First-principles data

Ta4NbMo3C6 (space group Pm) was studied in r²SCAN, where its volume of the unit cell (Z = 1) equals 166.8 Å³.